Ir(111)/molybdenum disilicide-structured WSi2(001) stack / r2SCAN+rVV10 (remark: this method failed its lab check) / work of separation 5.00 J/m² / work of adhesion (at most twice the metal's surface energy) 5.00 J/m² / contact angle 44 degrees
K4Na2BiP (P-6m2) / r2SCAN+rVV10 shifted to the HSE06 gap / refractive index at long wavelengths 2.68 / electronic permittivity 7.19 / refractive index at 589 nm 3.42 / birefringence at long wavelengths 0.118 / birefringence at 589 nm 0.334 / onset of direct absorption at 1 per μm 0.86 eV
orthorhombic Gd2TiO5 / r2SCAN meta-GGA / vibrational free energy (50 K) 60 meV/atom / vibrational free energy (100 K) 58 meV/atom / vibrational free energy (200 K) 47 meV/atom / vibrational free energy (298 K) 29 meV/atom / vibrational free energy (600 K) -65 meV/atom / vibrational free energy (1000 K) -247 meV/atom
Nb(110)/delafossite-structured PtCoO2(11−20) stack / r2SCAN+rVV10 / spacing 1.72 Å
Co2HfGe (Fm-3m), elements: metals / r2SCAN meta-GGA / energy of the cheapest swap of two unlike atoms 2.79 eV
TlBa7(BO3)6 (R-3) / r2SCAN meta-GGA / net spin moment (with spin-orbit coupling) 1.00 μB per formula unit
Sc8Cu2Ga (C2/m) / r2SCAN meta-GGA / volume 21.0 Å³ per atom
Y3Cu8Zn (R3m) / r2SCAN meta-GGA / states at the Fermi level per eV per atom of its element (Y 4d) 1.16 / states at the Fermi level per eV per atom of its element (Cu 3d) 0.17 / states at the Fermi level per eV per atom of its element (Zn 3d) 0.008
BaAg2OsCl8 (P-1) / r2SCAN+rVV10 / theoretical least direct gap 0.47 eV / theoretical band gap with spin-orbit coupling 0.28 eV
Na3TaF8 (C2/c), hole carriers / r2SCAN with spin–orbit coupling (remark: The holes are so heavy that they may hop rather than move in bands, which the calculation assumes) / Seebeck coefficient at 900 K (doping 1e+18 per cm³) 850 μV/K / Seebeck coefficient at 900 K (doping 1e+19 per cm³) 652 μV/K / Seebeck coefficient at 900 K (doping 1e+20 per cm³) 454 μV/K / Seebeck coefficient at 900 K (doping 1e+21 per cm³) 254 μV/K
V5W4Mo (P4/mmm) / r2SCAN meta-GGA / permittivity at 633 nm (ε1) 1.1 / permittivity at 633 nm (ε2) 26
Ba2CaGa2As4 (C2/m), T/K = 300 / r2SCAN+rVV10 / lattice thermal conductivity 2.0 W/(m K) / isotopically pure lattice thermal conductivity 2.0 W/(m K) / lattice thermal conductivity in 100 nm grains 1.5 W/(m K) / lattice thermal diffusivity 1.3 mm²/s / isochoric heat capacity 1.49 MJ/(m³ K) / heat capacity weighted anharmonic linewidth percent of frequency 1.9
Sr9Tl4H (I4/m) / r2SCAN meta-GGA / states at the Fermi level 0.97 per eV per atom
Bi8O8Te3S (P4/mmm), +1.5% shear strain between [110] and [001] / r2SCAN meta-GGA (remark: doubtful: the gap is so narrow that the bands may be crossed or inverted) / theoretical band gap 0.07 eV
olivine-type MgAl2S4 / r2SCAN+rVV10 / density 2.57 g/cm³ / energy above competing phases -28 meV/atom / cohesive energy 4.50 eV/atom
BaMg11 (I41/amd) / r2SCAN meta-GGA / resistivity times mean free path along worst axis 39.3 ×10⁻¹⁶ Ω m²
rutile SnO2 (P42/mnm), Nb–vacancy complex (Nb_{Sn}–V_{O}) / HSE06 hybrid DFT / net spin moment (charge +3) 0 μB / net spin moment (charge +1) 0 μB
CuMg(SO4)2 (P21/c) / r2SCAN shifted to the HSE06 gap / refractive index at 589 nm (perpendicular to the bc plane) 1.63 / refractive index at 589 nm (along b) 1.69 / refractive index at 589 nm (along c) 1.73
Sr2IrAuC (P4/mmm) / r2SCAN meta-GGA / nearest neighbours (Ir–C) 1.92 Å / nearest neighbours (Sr–C) 2.74 Å / nearest neighbours (Sr–Au) 3.35 Å
Cu3GaCr8Se16 (R3m) / r2SCAN meta-GGA / states at the Fermi level 0.31 per eV per atom
ReC2O2I2 (R-3) / r2SCAN+rVV10 / energy above hull 185 meV/atom / cohesive energy 5.11 eV/atom / density 4.96 g/cm³ / formation energy with spin-orbit coupling -0.520 eV/atom
HgP2 (Pna21) / DD-PBE0+SOC / theoretical band gap 1.61 eV
CaFeV(P2O7)2 (P1) / HSE06 hybrid DFT / theoretical band gap 2.57 eV
PdAuIn (Imma), keeping the NiAuIn lattice / HSE06 hybrid DFT / lowest optical phonon at the zone centre (negative if imaginary) -25.60 cm⁻¹
FeAlBP3O12 (P63), temperature: 300 / Boltzmann equation in the hybrid HSE06 (remark: without scattering by spins) / mean lattice thermal conductivity at 300 K by the Boltzmann equation in HSE06 5.17 W/(m K)
NaAsF4 (Pmn21) / DFT (PBEsol) / energy of formation -2.24 eV per atom
film of largely disordered CrSr on a-ZrO2, interfacial oxygen 2 nm⁻² / r2SCAN with HSE06 band edges (remark: a learned potential made the glass; doubtful) / hole barrier 4.416 eV
AgCoF6 (P-1) / r2SCAN+U+rVV10 / elastic constant (C24) -9.4 GPa / elastic constant (C25) 11.0 GPa / elastic constant (C26) -3.8 GPa / elastic constant (C34) 12.8 GPa / elastic constant (C35) -12.2 GPa / elastic constant (C36) -8.7 GPa
C16H18O4 (P21/c) / r2SCAN+rVV10 / mean Bader basin volume (C) 9.9 Å³ / mean Bader basin volume (H) 6.1 Å³ / mean Bader basin volume (O) 14.6 Å³
K4TlNp3O12 (Im-3m) / r2SCAN+U / nearest neighbours (Np–O) 1.93 Å / nearest neighbours (Tl–O) 2.37 Å / nearest neighbours (K–O) 3.04 Å
Ti3PtC (Imma) / r2SCAN meta-GGA / mean Bader basin volume (Ti) 9.7 Å³ / mean Bader basin volume (Pt) 28.7 Å³ / mean Bader basin volume (C) 13.2 Å³
Ni8RhS8 (Fm-3m) / r2SCAN meta-GGA / shear modulus 51.6 GPa / Young's modulus 136 GPa / Poisson ratio 0.32 / density 5.51 g/cm³ / hydrostatic bulk modulus 125 GPa / universal anisotropy index 0.02